Simulation summary

TaHf3N2 (space group Cmcm, no. 63)
functional: r2SCAN
unscreened Drude plasma energy: 4.25 eV
smallest principal value of unscreened ħω_p: 3.28 eV
lowest plasmon frequency: 18.84 eV
solar absorptance at zero transmittance: 48 %
luminous transmittance of a 10 nm thick film: 33 %
width of the hyperbolic frequency range: 0.00 eV